tetragonal Fr2NaI in #123 was studied in r2SCAN+rVV10, where its Vzz(I) equals 2.49 ×10²¹ V/m², its η of the EFG at I equals 0.00, its magnitude of e²qQ/h at the I site equals 41.4 MHz and its highest pure quadrupole resonance frequency of iodine equals 12.4 MHz.
triclinic Zn2MnSbO6 in #1 was studied in r2SCAN+U and HSE06, where its highest longitudinal piezoelectric constant e equals 0.69 C/m², its maximum longitudinal piezoelectric strain coefficient equals 4.8 pC/N, its largest shear piezoelectric strain coefficient equals 8.1 pC/N, its absolute value of the hydrostatic piezoelectric charge coefficient equals 2.0 pC/N, its maximum g33 over all directions equals 35.8 mV m/N and its maximum thickness-mode electromechanical coupling coefficient k_t² equals 1.6 %.
Ca6Al3Si8N18 in P1 was studied in r²SCAN, where its computed band-gap energy equals 0.7 eV.
Within r²SCAN, orthorhombic LaIr2Al3 in #63 is found to have an unscreened Drude plasma energy of 3.96 eV, a lowest bare plasma energy over all polarisations of 3.56 eV, an energy of the lowest-lying plasmon of 16.02 eV, a plasmonic quality factor −ε1/ε2 at 633 nm of 0.39, a solar absorptance at zero transmittance of 43 % and a visible light transmittance of a 10 nm film of 35 %.